First-principles data

1. CsEuF3 [Pm-3m]: r²SCAN elastic constant (C11) 102 GPa, elastic constant (C12) 17.9 GPa, elastic constant (C44) 12.5 GPa